DFT results

LDA gives ordered ZnS₀.₄Se₀.₄Te₀.₂ (R3m) a volume of the unit cell (hexagonal axes) of 644.5 Å³ and a number of atoms in the cell of 30.
MS2 gives TaNbWMo (F4̄3m) a cell volume of 264.7 Å³, a number of formula units Z of 4 and a volume per atom of 16.54 Å³.